Calculations on CsPb2VI8 in P-1 with r²SCAN+U+rVV10 yield a principal component of the electric field gradient at the cesium site of -3.09 ×10²¹ V/m², an asymmetry parameter η of the Cs EFG tensor of 0.94, a Cs quadrupolar coupling magnitude of 0.256 MHz, a highest NQR transition frequency for Cs of 0.050 MHz, a principal component of the electric field gradient at the lead site of -5.96 ×10²¹ V/m² and an asymmetry parameter η of the Pb EFG tensor of 0.94. With r²SCAN, we obtain for CaSc2Cu4Si4 in Immm a principal component of the electric field gradient at the calcium site of 1.39 ×10²¹ V/m², an asymmetry parameter η of the Ca EFG tensor of 0.16, a Ca quadrupolar coupling magnitude of 1.37 MHz, a highest NQR transition frequency for Ca of 0.294 MHz, a principal component of the electric field gradient at the scandium site of 2.12 ×10²¹ V/m² and an asymmetry parameter η of the Sc EFG tensor of 0.12.